DFT results

a learned potential, quasi-harmonic to first order, at constant pressure, on a structure that the potential relaxed and DFT didn't predicts that Pd2TbP2 [I4/mmm, no. 139] has a heat capacity at constant pressure at 300 K by a learned potential of 119.5 J/(mol K).